First-principles data

BaPbSe2 (space group P4/mmm) by DFT-PBEsol (remark: doubtful: the cell and its end members may not have kept one structure) => energy of mixing from BaSe and PbSe in the Fm-3m structure 29.61 meV/atom